First-principles data

| Compound | Space group | Theory | Result |
|---|---|---|---|
| NH₄CaBr₃ | P2₁ | r2SCAN+rVV10 | volume of the conventional unit cell 323.8 Å³; number of formula units Z 2; volume per atom 17.99 Å³ |
| Rb3Y3PuO8 | R-3m | r²SCAN | volume of the conventional unit cell (hexagonal axes, Z = 3) 827.1 Å³ |
| LaLuCo2Si2 | Imma | GGA-PBEsol | volume of the conventional unit cell 423.7 Å³; number of formula units Z 4 |
| gamma-titanium monoaluminide | P4/mmm | WC | volume of the conventional unit cell (2 atoms) 31.55 Å³; volume per atom 15.77 Å³ |
| strontium pyrotantalate | Imma | r²SCAN | volume of the conventional unit cell (44 atoms) 606.8 Å³; volume per atom 13.79 Å³ |
| alpha-TeVO4 | P21/c | HSE06 | volume of the conventional unit cell 308.2 Å³; number of formula units Z 4; volume per atom 12.84 Å³ |
| Sb(SH)S | Pnma | r2SCAN+rVV10 | volume of the conventional unit cell 323.4 Å³; number of formula units Z 4 |
| TaV₃Ir₂Co₄ | Pmn2₁ | SevenNet-0 (machine-learned potential) | volume of the conventional unit cell (Z = 2) 258.2 Å³ |
| Be₃LaYAs₄ | P6̄m2 | GGA-PBE | volume of the conventional unit cell (9 atoms) 208.8 Å³; volume per atom 23.20 Å³ |
| ZrSnS₄ | Imm2 | optPBE-vdW | volume of the conventional unit cell 295.1 Å³; number of formula units Z 2 |
| Sr₂NiPt₄Sb₃ | P4̄m2 | r²SCAN | volume of the conventional unit cell 219.9 Å³; number of formula units Z 1 |
| Co₂CuGe₃ | P6₃cm | r²SCAN | volume of the conventional unit cell 658.1 Å³; number of formula units Z 8; volume per atom 13.71 Å³ |
| CrFe₃Pt₁₂ | P4/mmm | r²SCAN | volume of the conventional unit cell (16 atoms) 235.2 Å³ |
| Sr2AsI | R-3m | MACE-MPA-0 (machine-learned potential) | volume of the conventional unit cell (hexagonal axes, 12 atoms) 436.4 Å³; volume per atom 36.37 Å³ |
| lithium beryllium phosphate | Pc | r²SCAN | volume of the conventional unit cell 136.9 Å³; number of formula units Z 2 |
| In₅GaAs₂P₄ | P1 | GGA-PBEsol | volume of the conventional unit cell 303.6 Å³; number of formula units Z 1 |
| BaSnSSe | Pmm2 | r²SCAN | volume of the conventional unit cell (Z = 1) 127.9 Å³ |
| TiTaRu₂ | P4/mmm | GGA-PBE | volume of the conventional unit cell (Z = 1) 61.35 Å³; volume per atom 15.34 Å³ |
| germanium-I | - | BLYP | volume of the conventional unit cell 207.7 Å³; number of atoms in the cell 8 |
| Ti₂SiSb₃ | P4̄m2 | SevenNet-l3i5 (machine-learned potential) | volume of the conventional unit cell (Z = 1) 119.5 Å³ |
| Ir2PtNi | I-4m2 | HSE06 | volume of the conventional unit cell 107.4 Å³; number of formula units Z 2 |
| Hf₅CuSn₃ | P6₃/mcm | PET-OMat-S (machine-learned potential) | volume of the conventional unit cell 370.7 Å³; number of formula units Z 2 |
| Li₂B₂O₅ | Cmcm | GGA-PBE | volume of the conventional unit cell 366.8 Å³; number of formula units Z 4 |
| ZrRh₂Zn | Fm3̄m | r²SCAN | volume of the conventional unit cell 245.3 Å³; number of atoms in the cell 16 |